Calculated properties

Formula & Space group & Case & Functional & Remark & Result \\
\hline
Sr-Ag-Au compound Sr₅AgAu₂ & I4/mcm, no. 140 & - & DFT-r2SCAN & - & states at the Fermi level per eV per atom of its element (Sr 4d) 0.61; states at the Fermi level per eV per atom of its element (Ag 4d) 0.029; states at the Fermi level per eV per atom of its element (Au 5d) 0.036 \\
corundum-type indium sulfide & - & magnesium on the indium site, in the growth environment that most promotes this defect & r²SCAN with HSE06 band edges & - & formation energy with Fermi level at valence band top (charge -1) 1.85 eV \\
calcium rhodium iridium phosphide CaRhIrP₂ & P3₂21, no. 154 & - & DFT-r2SCAN & - & mean Bader charge (Ca) 1.46 e; mean Bader charge (Rh) -0.30 e; mean Bader charge (Ir) -0.61 e; mean Bader charge (P) -0.27 e \\
chromium ruthenium sulfide Cr₂RuS₅ & Cm, no. 8 & - & r²SCAN+rVV10 & - & energy of formation -0.85 eV/atom \\
Zr5Ge2Si2 & Cmce & - & DFT-r2SCAN & - & electrons per atom (filled shells, Zr 4d) 3.1; band centre from the Fermi level (filled shells, Zr 4d) -2.01 eV; electrons per atom (filled shells, Ge 4s) 1.4; band centre from the Fermi level (filled shells, Ge 4s) -8.65 eV; electrons per atom (filled shells, Ge 4p) 3.0; band centre from the Fermi level (filled shells, Ge 4p) -2.47 eV \\
AgCd₂GaSe₂S₂ & Cm, no. 8 & - & r²SCAN+rVV10 & - & elastic constant (C46) -1.6 GPa \\
titanium tin sulfide TiSnS₄ & P2/m, no. 10 & - & PBEsol+DMFT & - & largest lasting moment of a d shell in the paramagnet 0.043 μB; largest instantaneous moment of a d shell 1.407 μB \\
Fe-Co-Pt-Ni compound FeCoPtNi & Pmmm, no. 47 & - & MACE-MPA-0 (machine-learned potential) & - & lowest optical phonon at the zone centre (negative if imaginary) 134.5 cm⁻¹ \\
Ba2HfTiO6 & P4mm & - & TASK & - & calculated excess of the least direct gap over the band gap in TASK 0.04 eV \\
strontium disulfide (SrS₂) & Immm, no. 71 & - & r²SCAN+rVV10 shifted to the HSE06 gap & - & calculated onset above band gap 1.24 eV; onset of direct absorption at 10 per μm 5.19 eV; direct absorption at 589 nm 0.00 per μm; efficiency of an ideal solar cell 0.5 μm thick by direct absorption 3.1 % \\
Ca-Rh-Bi compound Ca₃Rh₂Bi₃ & Cmcm, no. 63 & - & r²SCAN+rVV10 & - & colour CIELAB (L*) 71; colour CIELAB (a*) 4; colour CIELAB (b*) 6; colour CIELAB (C*) 7 \\
zircon-type ZrSiO₄ & - & oxygen-site vacancy adjacent to yttrium on the zirconium site & PBE0 & - & transition level above valence band (+1/-1) 4.06 eV \\
strontium zinc antimonide SrZnSb₂ & Pnma, no. 62 & - & r²SCAN+rVV10 & - & elongation of the equilibrium shape 1.09; flatness of the equilibrium shape 1; share of the equilibrium shape on its main form of face 44 %; mean surface energy of the equilibrium shape 0.59 J/m²; formation energy of a 5 nm particle -0.555 eV per atom; sphericity of the equilibrium shape 0.90 \\
Ba-Sr compound Ba₅Sr & Cm, no. 8 & - & DFT-r2SCAN & - & electrons outside the atoms per formula unit 0.39 \\
Sr₂CoCmO₆ & P1̄, no. 2 & - & r²SCAN+U & - & energy of formation -2.51 eV/atom \\
C₆H₂₀N₂O₈P₂ & P2₁/c, no. 14 & - & r²SCAN+rVV10 & - & mean Bader basin volume (C) 7.7 Å³; mean Bader basin volume (H) 4.1 Å³; mean Bader basin volume (P) 2.9 Å³; mean Bader basin volume (O) 17.4 Å³; mean Bader basin volume (N) 13.3 Å³ \\
PbAs2O4 & P21/c & - & DFT-HSE06 & - & electronic permittivity 3.86; refractive index 1.97; birefringence 0.083; reflectance below the gap 0.106; electronic polarisability 14.2 Å³ per formula unit \\
EuScSi₂O₇ & C2, no. 5 & - & DFT-r2SCAN & - & energy above hull 8 meV/atom; cohesive energy 6.52 eV/atom; density 4.45 g/cm³ \\
interfacial Cl interstitial, ScSi(010) on Si(001) & - & areal density 1.69 × 10¹⁴ cm⁻² & DFT-HSE06 & another sort of site lies lower; the Fermi level reaches a band edge; a lone dopant may differ; an idealized interface; the same calculation in r2SCAN failed its lab check & shift of the electron barrier (doped less clean) 0.01 eV \\
Ba5V5O14 & C2/m & - & r²SCAN+U shifted to the HSE06 gap & - & refractive index at long wavelengths 2.69; electronic permittivity 7.21; birefringence at long wavelengths 0.157; onset of direct absorption at 1 per μm 1.12 eV; onset of direct absorption at 10 per μm 1.33 eV \\
Sr16Hg16Cd32O & C2/m & no spin & DFT-r2SCAN & - & energy of formation -0.42 eV/atom \\
Eu-Ni-Cu compound EuNi₂Cu₃ & P6/mmm, no. 191 & - & DFT-r2SCAN & - & net moment 1.11 μB/atom \\
C8H7N5O2 & P-1 & - & r²SCAN+rVV10 & - & hole mass (at 6° from a) 4.4 m_e; hole mass (at 11° from c) 12 m_e \\
a-Se₀.₄₆₉Te₀.₁₉₁Ge₀.₁₉Si₀.₀₉Ga₀.₀₆ & - & - & r²SCAN+D3 & a learned potential made the glass & formation energy -0.227 eV/atom \\